According to r2SCAN+rVV10 with HSE06 band edges, Fd-3m Ca2Ta2O7(100) on Fm-3m CaTe(100) has a valence band discontinuity ΔE_v (positive if higher in Ca2Ta2O7) of -1.49 eV and a conduction band discontinuity ΔE_c (positive if higher in Ca2Ta2O7) of 0.199 eV.
According to r2SCAN+rVV10 with HSE06 band edges, cubic aluminum phosphide (110) grown on cubic silicon (110) has a valence band discontinuity ΔE_v (positive if higher in AlP) of -1.14 eV and a conduction band discontinuity ΔE_c (positive if higher in AlP) of 0.00983 eV. Experimentally, the interface of AlP with Si has a valence band offset of 1.35 eV (Si's edge is the higher).
According to HSE06, cubic zinc selenide (100) grown on tetragonal Ga2AsP (001) [zincblende (100)], fit 4 (remark: not checked against measurements) has a valence band discontinuity ΔE_v (positive if higher in ZnSe) of -0.40 eV and a conduction band discontinuity ΔE_c (positive if higher in ZnSe) of 0.18 eV.
According to r2SCAN+rVV10 with HSE06 band edges, C54 RuAl2 (001) grown on cubic gallium nitride (110) has a valence band discontinuity ΔE_v (positive if higher in RuAl2) of 2.15 eV and a conduction band discontinuity ΔE_c (positive if higher in RuAl2) of -0.257 eV.
According to r2SCAN+rVV10 with HSE06 band edges, zircon-type hafnium silicate (110) grown on tetragonal iron(II) fluoride (101) has a valence band discontinuity ΔE_v (positive if higher in HfSiO4) of -2.42 eV and a conduction band discontinuity ΔE_c (positive if higher in HfSiO4) of 1.16 eV.
At the r2SCAN+rVV10 with HSE06 band edges level, rhombohedral copper aluminum oxide (01-12) grown on hexagonal boron nitride (0001) shows a valence band discontinuity ΔE_v (positive if higher in CuAlO2) of 1.02 eV and a conduction band discontinuity ΔE_c (positive if higher in CuAlO2) of -1.00 eV.
According to r2SCAN+rVV10 with HSE06 band edges, I-42d CuGaSe2(101) on Pmn21 Ag3PS4(010) has a valence band discontinuity ΔE_v (positive if higher in CuGaSe2) of 0.59 eV and a conduction band discontinuity ΔE_c (positive if higher in CuGaSe2) of -0.34 eV.
At the r2SCAN+rVV10 with HSE06 band edges level, rhombohedral germanium telluride (11-20) grown on cubic gallium antimonide (110) shows a valence band discontinuity ΔE_v (positive if higher in GeTe) of -0.0537 eV and a conduction band discontinuity ΔE_c (positive if higher in GeTe) of 0.0373 eV.
According to r2SCAN+rVV10 with HSE06 band edges, cubic sodium fluoride (100) grown on zinc-blende silver iodide (100) has a valence band discontinuity ΔE_v (positive if higher in NaF) of -3.09 eV and a conduction band discontinuity ΔE_c (positive if higher in NaF) of 3.47 eV.
At the r2SCAN+rVV10 with HSE06 band edges level, trigonal selenium (10-10) grown on cubic barium stannate (100) shows a valence band discontinuity ΔE_v (positive if higher in Se) of 1.05 eV and a conduction band discontinuity ΔE_c (positive if higher in Se) of 0.04 eV.
At the r2SCAN+rVV10 with HSE06 band edges level, chalcopyrite copper indium telluride (001) grown on cubic strontium titanate (100) shows a valence band discontinuity ΔE_v (positive if higher in CuInTe2) of 1.21 eV and a conduction band discontinuity ΔE_c (positive if higher in CuInTe2) of -1.29 eV.
At the HSE06 level, cubic copper(I) bromide (110) grown on cubic gallium phosphide (110) (remark: not checked against measurements) shows a valence band discontinuity ΔE_v (positive if higher in CuBr) of 0.00 eV and a conduction band discontinuity ΔE_c (positive if higher in CuBr) of -0.04 eV.
At the r2SCAN+rVV10 with HSE06 band edges level, R-3m MgCN2(11-20) on P3221 SiO2(10-10), fit 2 shows a valence band discontinuity ΔE_v (positive if higher in MgCN2) of 3.33 eV and a conduction band discontinuity ΔE_c (positive if higher in MgCN2) of 0.492 eV.
At the r2SCAN+rVV10 with HSE06 band edges level, Fm-3m SnTe(100) on Fm-3m MgO(100) shows a valence band discontinuity ΔE_v (positive if higher in SnTe) of 2.63 eV and a conduction band discontinuity ΔE_c (positive if higher in SnTe) of -3.81 eV.
According to r2SCAN+rVV10 with HSE06 band edges, cubic zirconia (111) grown on rhombohedral indium monoselenide (0001) has a valence band discontinuity ΔE_v (positive if higher in ZrO2) of -2.38 eV and a conduction band discontinuity ΔE_c (positive if higher in ZrO2) of 1.49 eV.
According to r2SCAN+rVV10 with HSE06 band edges, rhombohedral molybdenum disulfide (0001) grown on monoclinic PbTi3O7 (001) has a valence band discontinuity ΔE_v (positive if higher in MoS2) of 1.13 eV and a conduction band discontinuity ΔE_c (positive if higher in MoS2) of -0.75 eV.
According to r2SCAN+rVV10 with dielectric-dependent hybrid r2SCAN band edges, F-43m BP(111)B on F-43m SiC(111)A, fit 4 (remark: not checked against measurements) has a valence band discontinuity ΔE_v (positive if higher in BP) of 1.39 eV and a conduction band discontinuity ΔE_c (positive if higher in BP) of 0.79 eV.
According to r2SCAN+rVV10 with HSE06 band edges, tetragonal tin monoxide (001) grown on tetragonal copper zinc germanium sulfide (001) has a valence band discontinuity ΔE_v (positive if higher in SnO) of 0.23 eV and a conduction band discontinuity ΔE_c (positive if higher in SnO) of -1.18 eV.
According to r2SCAN+rVV10 with HSE06 band edges, zircon gadolinium vanadate (110) grown on cubic rubidium chloride (100), fit 2 (remark: 4f levels left out) has a valence band discontinuity ΔE_v (positive if higher in GdVO4) of 0.149 eV and a conduction band discontinuity ΔE_c (positive if higher in GdVO4) of -1.68 eV.
At the r2SCAN+rVV10 with HSE06 band edges level, monoclinic V2Se9 (110) grown on hexagonal lanthanum bromide (10-11) shows a valence band discontinuity ΔE_v (positive if higher in V2Se9) of 1.54 eV and a conduction band discontinuity ΔE_c (positive if higher in V2Se9) of -1.33 eV.
At the r2SCAN+rVV10 with HSE06 band edges level, cubic cobalt(II,III) oxide (111) grown on rhombohedral aluminum carbide (0001) shows a valence band discontinuity ΔE_v (positive if higher in Co3O4) of -0.986 eV and a conduction band discontinuity ΔE_c (positive if higher in Co3O4) of 0.0715 eV.
At the r2SCAN+rVV10 with HSE06 band edges level, hexagonal cadmium selenide (10-10) grown on marcasite-type osmium diantimonide (101) shows a valence band discontinuity ΔE_v (positive if higher in CdSe) of -0.927 eV and a conduction band discontinuity ΔE_c (positive if higher in CdSe) of -0.355 eV.
According to r2SCAN+rVV10 with HSE06 band edges, hexagonal gallium(II) sulfide (0001) grown on hexagonal molybdenum ditelluride (0001) has a valence band discontinuity ΔE_v (positive if higher in GaS) of -0.976 eV and a conduction band discontinuity ΔE_c (positive if higher in GaS) of 0.0927 eV.
According to r2SCAN+rVV10 with HSE06 band edges, orthorhombic calcium titanate (100) grown on monoclinic lanthanum disilicate (011), fit 2 has a valence band discontinuity ΔE_v (positive if higher in CaTiO3) of -0.404 eV and a conduction band discontinuity ΔE_c (positive if higher in CaTiO3) of -3.43 eV.